Crystal, Symmetry, Case, Method, Remark, Result
CsIrF6, R-3m, -, PBEsol, -, magnetization M 0.25 Bohr magnetons per atom
C27H34N6RuSi3, R3, -, r²SCAN+rVV10, -, convex hull distance ΔE_hull 205 meV atom⁻¹; cohesive energy (E_coh) 4.85 eV per atom; theoretical density 1.45 g/cm³
MgPdPt, P6_3/mmc, -, r2SCAN, -, formation energy per atom -0.60 eV per atom
MgAlCrS4, Imma, -, r2SCAN, -, magnetization M 0.00 Bohr magnetons per atom
Co4N (tetracobalt nitride), Pm-3m, at 16 GPa, PET-OMat-S (machine-learned potential), -, cell volume per atom 9.6 Å3/atom
ThRh2Ge2, I4/mmm, isolated Ga solute atom, r2SCAN, it replaces Ge; with a chemical potential of -0.73 eV for the replaced atom, ΔH_sol (elemental solute reference) -0.73 eV
Cs2Cu2ThSe4, C2/m, -, r²SCAN+rVV10 shifted to the HSE06 gap, -, index of refraction at 589 nm almost perpendicular to the ab-plane 2.52; refractive index along the b axis at 589 nm 2.71; refractive index at 589 nm in a direction 3° from the a axis 2.85
"Fm-3m Ag(111) on Pca21 ZrO2(110), fit 3", -, -, r²SCAN+rVV10, -, closest atomic contact across the interface 2.35 Å; dipole potential step across the interface 0.875 eV
Cd2TeS, P-4m2, at 300 K, r²SCAN+rVV10, -, cubic-to-harmonic force ratio in percent at classical thermal displacements 25; percentage contribution of four-phonon processes to the scattering of heat-carrying phonons 31; percentage contribution of tunneling to thermal conductivity 1
La(OH)2F, P21/m, -, r2SCAN, -, lanthanum electric field gradient (Vzz) 4.46 ×10²¹ V/m²; La-site field-gradient asymmetry parameter 0.92; La quadrupolar coupling constant CQ (absolute value) 22.2 MHz; highest NQR transition frequency for La 4.32 MHz; fluorine electric field gradient (Vzz) -1.86 ×10²¹ V/m²; F-site field-gradient asymmetry parameter 0.46
ScGa3N4, P6_3mc, temperature: 300, r2SCAN, -, "highest principal lattice thermal conductivity (LTC) at 300 K from an r2SCAN phonon BTE calculation 62.11 W/(m K); isotopically pure average lattice thermal conductivity at 300 K (r2SCAN, BTE) 57.85 W/(m K); four-phonon scattering fraction for heat-carrying modes at 300 K from the Boltzmann transport equation with r2SCAN 3.1 %; κ-weighted median phonon MFP (r2SCAN, BTE, 300 K) 226.0 nm; κL along a at 300 K (BTE, r2SCAN) 51.44 W/(m K); b-axis κl at T = 300 K obtained by solving the BTE with the r²SCAN functional 51.44 W/(m K)"
NbW3S4Se4, P-6m2, "neutral Se monovacancy (site 1 of 2), 36-atom cell", GFN1-xTB (tight binding), doubtful: it relaxed to a cell whose proportions differ from the given one's by over 8%, DOS near EF (about ±0.4 eV) 0.384 states/eV per atom
zinc-blende beryllium telluride, -, -, "r²SCAN+rVV10, at 300 K with vibrations", -, vibrationally corrected r²SCAN volume at 300 K 22.66 Å3/atom
BiSnMoO6, P42nm, -, r²SCAN+U, -, bismuth electric field gradient (Vzz) 18.1 ×10²¹ V/m²; Bi-site field-gradient asymmetry parameter 0.13; Bi quadrupolar coupling constant CQ (absolute value) 185 MHz; highest NQR transition frequency for Bi 30.8 MHz; tin electric field gradient (Vzz) -8.46 ×10²¹ V/m²; Sn-site field-gradient asymmetry parameter 0.81
K2Ge(IO3)6, R-3, -, r2SCAN, -, vibrational free energy at 50 K 63 meV atom⁻¹; vibrational free energy at 100 K 60 meV atom⁻¹; vibrational free energy at 200 K 47 meV atom⁻¹; vibrational free energy at 298 K 27 meV atom⁻¹; vibrational free energy at 600 K -72 meV atom⁻¹; vibrational free energy at 1000 K -259 meV atom⁻¹
Fr3(B12H12)I, R-3m, -, r2SCAN, -, average electron effective mass 0.40 m_0
Dy4Se7, Pc, -, HSE06, 4f levels left out, theoretical electronic band gap 0.00 eV
Ta2AuAl (110) surface, P4mm, 8.0 Å film, HSE06, -, theoretical electronic band gap 0.00 eV
Tl3Pm2ErTe6, C2/m, -, r²SCAN+rVV10, -, E(VB) − E(VB−1) 0.90 eV
RbLiPbO3, P21/m, -, r²SCAN+rVV10, -, cell volume per atom 15.3 Å3/atom
beta-gallium oxide, C2/m, complex of C replacing O and Sn replacing Ga, HSE06, C_O–Sn_Ga(+5) may not be converged, metastable transition level ε(5+/4+) measured from the VBM 2.59 eV; metastable transition level ε(5+/4+) measured down from the CBM 1.59 eV
PdSnTe2, R-3m, -, r2SCAN, -, DOS near EF (about ±0.2 eV) 0.540 states/eV per atom; average electron speed at the Fermi level 8.349 10⁵ m/s; unscreened plasma energy averaged over polarisation directions 6.633 eV; in-plane Drude plasma frequency 6.489 eV; free-carrier plasma energy in the c direction 6.911 eV; ρ0λ averaged over transport directions 10.34 10⁻¹⁶ Ω m²
CaHfS3 (calcium hafnium sulfide), Pnma, (010) face, r²SCAN+rVV10, -, surface energy γ 0.84 J m⁻²
chalcopyrite InAlAs2, -, -, r²SCAN+rVV10, -, vibrational free energy at 50 K 35 meV atom⁻¹; vibrational free energy at 100 K 31 meV atom⁻¹; vibrational free energy at 200 K 13 meV atom⁻¹; vibrational free energy at 298 K -16 meV atom⁻¹; vibrational free energy at 600 K -146 meV atom⁻¹; vibrational free energy at 1000 K -377 meV atom⁻¹
Ca6GaN5, P63/mcm, at 600 K, r2SCAN, -, wavenumber below which modes carry 50% of the heat in a polycrystal with 100 nm grains 92 cm-1; wavenumber below which modes carry 90% of the heat in a polycrystal with 100 nm grains 242 cm-1
AsS (arsenic monosulfide), P6_3mc, -, r2SCAN, -, DOS near EF (about ±0.2 eV) 0.781 states/eV per atom; average electron speed at the Fermi level 3.856 10⁵ m/s
SrMg6In4, P-6m2, -, r2SCAN, -, Mg–In nearest-neighbor distance 2.89 Å; Sr–In nearest-neighbor distance 3.70 Å
LiNb3O8 (lithium triniobate), Cmcm, Nb antisite on the Li site, r²SCAN with HSE06 band edges, further charges may be stable, full width at half maximum of the emission band at 300 K for hole capture at charge +3 0.67 eV
Th2PtAs2, P6_3/mmc, -, "r²SCAN, for the best-conducting or the mean polarisation", above a zero of ε1 at 0.23 eV that is too damped to count, lowest plasmon energy for the electric field along the most conductive direction or averaged over directions 15.33 eV
MnPt (platinum manganese), P4/mmm, -, r2SCAN, -, theoretical density 14.11 g/cm³; formation energy with respect to competing phases -173 meV atom⁻¹; cohesive energy (E_coh) 5.21 eV per atom; total density of states (TDOS) at EF 0.09 per eV per atom
MgV6O15 (100) surface, Cm, "terminated by half a plane of O, with O and Mg beneath", r2SCAN, -, work function Φ 5.60 eV
CdBO2(OH), P21/c, -, HSE06, -, theoretical Eg^dir 4.69 eV; theoretical band gap with SOC 4.58 eV